DFT results

Within DFT (r2SCAN), (NH4)2NaGaF6 (Fm-3m) is found to have a volume of 8 Å^3/atom.
BaGdCl₅ (C2/c) was studied in DFT (r2SCAN), where its shear modulus μ equals 16 GPa and its elastic modulus equals 43 GPa.
Within hybrid DFT (HSE06), diffusion of O-site Cl via O vacancies in rutile GeO₂ (triply positive) (remark: The guest and the vacancy have formal charges of one sign, so they may repel, and be kept together only by the definition) is found to have a barrier to long-range migration in three dimensions of 1.84 eV and a peak energy of the highest guest-atom jump of 0.53 eV.
Within DFT (r2SCAN), La6CuIn5 (Cmmm) is found to have a total magnetic moment per atom of 0.0 Bohr magnetons per atom.